Computed values

Within DFT (r2SCAN), LiSr₂CoN₂ in P4₂/mnm, no. 136 (600 K) is found to have an a-axis lattice thermal conductivity of a single 100 nm grain of 3.8 W/(m·K), a lattice thermal conductivity along the b axis within a single 100 nm grain of 3.8 W/(m·K) and a c-axis lattice thermal conductivity of a single 100 nm grain of 2.4 W/(m·K).

Within DFT (r2SCAN), Ga₃O₃(PO₄) in R3m, no. 160 (600 K) is found to have an a-axis lattice thermal conductivity of a single 100 nm grain of 2.6 W/(m·K), a lattice thermal conductivity along the b axis within a single 100 nm grain of 2.6 W/(m·K) and a c-axis lattice thermal conductivity of a single 100 nm grain of 2.3 W/(m·K).

BaCaS₂ in R3̄m, no. 166 (600 K) was studied in r2SCAN+rVV10, where its a-axis lattice thermal conductivity of a single 100 nm grain equals 2.0 W/(m·K), its lattice thermal conductivity along the b axis within a single 100 nm grain equals 2.0 W/(m·K) and its c-axis lattice thermal conductivity of a single 100 nm grain equals 1.5 W/(m·K).

Ruddlesden-Popper dicalcium manganate in I4₁/acd, no. 142 (300 K) was studied in r2SCAN+U, where its a-axis lattice thermal conductivity of a single 100 nm grain equals 3.5 W/(m·K), its lattice thermal conductivity along the b axis within a single 100 nm grain equals 3.5 W/(m·K) and its c-axis lattice thermal conductivity of a single 100 nm grain equals 2.5 W/(m·K).

Within DFT (r2SCAN), Ca₄SnS₅ in I4, no. 79 (300 K) is found to have an a-axis lattice thermal conductivity of a single 100 nm grain of 2.9 W/(m·K), a lattice thermal conductivity along the b axis within a single 100 nm grain of 2.9 W/(m·K) and a c-axis lattice thermal conductivity of a single 100 nm grain of 4.0 W/(m·K).

Within r2SCAN+rVV10, La₃AlCrSe₇ in P1, no. 1 (300 K) is found to have an a-axis lattice thermal conductivity of a single 100 nm grain of 0.67 W/(m·K), a lattice thermal conductivity along the b axis within a single 100 nm grain of 0.50 W/(m·K) and a c-axis lattice thermal conductivity of a single 100 nm grain of 0.52 W/(m·K).

Within r2SCAN+rVV10, AgAuS₂ in C2/m, no. 12 (600 K) is found to have an a-axis lattice thermal conductivity of a single 100 nm grain of 0.51 W/(m·K), a lattice thermal conductivity along the b axis within a single 100 nm grain of 2.5 W/(m·K) and a c-axis lattice thermal conductivity of a single 100 nm grain of 1.4 W/(m·K).

PbBi₄Te₇ in P3̄m1, no. 164 (300 K) was studied in r2SCAN+rVV10, where its a-axis lattice thermal conductivity of a single 100 nm grain equals 1.2 W/(m·K), its lattice thermal conductivity along the b axis within a single 100 nm grain equals 1.2 W/(m·K) and its c-axis lattice thermal conductivity of a single 100 nm grain equals 0.32 W/(m·K).